Sr5Ca3Mn5Ti3O24 [P1]; r2SCAN+U; minimum manganese–oxygen bond distance d_min: 1.87 Å; minimum titanium–oxygen bond distance d_min: 1.90 Å; minimum calcium–oxygen bond distance d_min: 2.40 Å; minimum strontium–oxygen bond distance d_min: 2.48 Å
Zr3Zn2Ga [Cmmm]; r2SCAN meta-GGA; Ga NQCC (absolute value): 19.8 MHz; highest pure quadrupole resonance frequency of gallium: 9.91 MHz
K2SnTe3 [Cmce]; r2SCAN+rVV10; potassium 3p occupation number per atom: 6.0; centre of gravity of the occupied K 3p states with respect to the top of the valence band: -13.79 eV; tin 5s occupation number per atom: 1.4; centre of gravity of the occupied Sn 5s states with respect to the top of the valence band: -7.40 eV; tin 5p occupation number per atom: 2.3; tellurium 5s occupation number per atom: 1.8
CrRh3O6 [R3]; r2SCAN+U; average volume per atom: 10.4 Å³/atom
BaNiCr2O8 [R-3]; r2SCAN+U; spontaneous magnetization: 0.15 T
TiFe2Co5 [Pbam]; r2SCAN meta-GGA; formation energy: -0.13 eV/atom
Sr2Pt5Cu5 [Pmmm]; r2SCAN meta-GGA; formation energy: -0.54 eV/atom
Ba2Cu3AmO6 [P4/mmm]; r2SCAN+U; energy above the ground-state hull: 35 meV per atom; density ρ: 7.43 g/cm3; formation energy per atom including spin-orbit coupling: -2.091 eV/atom
amorphous Co50Fe21Al17Nb12; r2SCAN meta-GGA (remark: a learned potential made the glass; some cells are partly ordered; this method failed its lab check); lattice thermal conductivity at 300 K: 0.81 W m⁻¹ K⁻¹
amorphous Al56Hf33Si11 oxynitride with 50% N; r2SCAN+rVV10 (remark: a learned potential made the glass; this method failed its lab check; its conductivities tend to be low); kAF (T = 100 K): 0.345 W m⁻¹ K⁻¹; kAF (T = 150 K): 0.521 W m⁻¹ K⁻¹; kAF (T = 200 K): 0.664 W m⁻¹ K⁻¹; kAF (T = 250 K): 0.773 W m⁻¹ K⁻¹; kAF (T = 400 K): 0.963 W m⁻¹ K⁻¹; kAF (T = 500 K): 1.03 W m⁻¹ K⁻¹
CaIrAs [Cmcm]; r2SCAN meta-GGA; color coordinate L*: 78; CIELAB red-green coordinate a*: 1; CIE b*: 5; C*ab: 5
K3NaMg2Cl8 [P-3m1]; r2SCAN+rVV10; potassium 3p occupation number per atom: 6.0; centre of gravity of the occupied K 3p states with respect to the top of the valence band: -11.46 eV; chlorine 3p occupation number per atom: 5.8; centre of gravity of the occupied Cl 3p states with respect to the top of the valence band: -0.97 eV